{"formula": "intermetallic UCu5", "sg": "F-43m", "xc": "r2SCAN meta-GGA", "number of 6d electrons per uranium atom in filled states": 3.5, "occupied U 6d band center relative to the Fermi level [eV]": -3.21, "number of 5f electrons per uranium atom in filled states": 3.0, "occupied U 5f band center relative to the Fermi level [eV]": -0.73, "number of 3d electrons per copper atom in filled states": 9.7, "occupied Cu 3d band center relative to the Fermi level [eV]": -3.36}
{"formula": "MnScF7", "sg": "P21", "xc": "r2SCAN+U", "hole effective mass along b [m_0]": 4.0}
{"formula": "Nb3Au(111) deposited on NiBr2(0001)", "xc": "r2SCAN+rVV10 with HSE06 band edges", "remark": "this method failed a lab check: a barrier's change between two metals on one substrate", "electron injection barrier [eV]": 1.05, "hole injection barrier [eV]": 2.23}
{"formula": "silver magnesium gallium selenide AgMgGaSe3", "sg": "Cm", "xc": "HSE06 with spin–orbit coupling", "thermoelectric power of the undoped crystal along its lowest-resistivity direction at 900 K [μV/K]": -214, "Seebeck coefficient S of the undoped material at 900 K along the axis of second-highest conductivity [μV/K]": -672, "intrinsic S at T = 900 K along the principal axis with the smallest σ [μV/K]": -741}
{"formula": "Ga2SiSe", "sg": "I-42d", "xc": "r2SCAN with spin–orbit coupling", "intrinsic Seebeck coefficient along the a axis at 600 K [μV/K]": -452, "intrinsic Seebeck coefficient along the a axis at 900 K [μV/K]": -297, "intrinsic c-axis thermopower at 600 K [μV/K]": -585, "intrinsic c-axis thermopower at 900 K [μV/K]": -365}
{"formula": "Ag3Sn in contact with β-Ga2O3(100)", "xc": "r2SCAN meta-GGA", "interfacial energy σ [J/m2]": 1.13}
{"formula": "TaVGeC", "sg": "P-3m1", "xc": "the bands' velocities (r2SCAN, with PBEsol's spin-orbit correction)", "plasma energy ħω_p (r2SCAN) [eV]": 4.36}
{"formula": "HgCrAsO6", "sg": "P312", "xc": "HSE06 hybrid DFT", "calculated direct band gap [eV]": 1.32}
{"formula": "Cu3Ge15O26", "sg": "Pm", "case": "wavelength: 555, thickness: 200", "xc": "r2SCAN meta-GGA", "CIELAB yellow-blue coordinate b*": 0.0, "CIELAB chroma": 9, "solar absorptance of a flat surface [%]": 75, "luminous transmittance in daylight (200 nm film) [%]": 4, "width of the hyperbolic energy window [eV]": 0.02, "reflectance difference between polarizations at 555 nm [points]": 13}
{"formula": "thallium manganese chromium iodide TlMnCrI6", "sg": "P312", "xc": "r2SCAN+U+rVV10", "electron density-of-states effective mass [m_0]": 0.94, "effective conduction band density of states (300 K) [cm⁻³]": 2.3e+19, "E(next same-spin CB) − E(lowest CB) [eV]": 0.33, "ΔE from CBM to opposite-spin CBM [eV]": 1.93, "effective mass of a hole (m*_h) [m_0]": 0.95, "hole DOS effective mass [m_0]": 0.90}
{"formula": "HfW2(100) on a Nb3Au(100) substrate", "xc": "r2SCAN+rVV10", "work per unit area to separate the interface into two free surfaces [J/m2]": 6.61, "shortest nearest-neighbour distance across the interface [Å]": 2.76, "ΔΦ (HfW2 relative to Nb3Au) [eV]": 0.351}
{"formula": "scandium hafnium telluride Sc2HfTe4", "sg": "C2/m", "xc": "r2SCAN+rVV10", "occupied Te 5p band center relative to the Fermi level [eV]": -3.66}